Computed values

SrNiPdIn5 [Imm2] by r2SCAN -> nearest-neighbour Ni–In distance 2.50 Å, nearest-neighbour Pd–In distance 2.61 Å, nearest-neighbour Sr–Pd distance 3.54 Å
Sn₃SeS₂ [Pnma, #62], temperature: 300 by r²SCAN+rVV10 -> r2SCAN-BTE phonon thermal conductivity at 300 K, maximised over all directions 2.52 W/m-K, r2SCAN-BTE orientationally averaged lattice thermal conductivity at 300 K in the isotopically pure limit 1.68 W/m-K, four-phonon scattering fraction for heat-carrying modes at 300 K from the Boltzmann transport equation with r2SCAN 8.6 %, thermal-conductivity-weighted median phonon mean free path at 300 K from r2SCAN BTE calculations 23.2 nm, phononic thermal conductivity κph parallel to the crystallographic a axis at 300 K from the BTE at the r2SCAN level 1.11 W/m-K, lattice thermal conductivity along the b axis at 300 K (BTE, r2SCAN) 2.52 W/m-K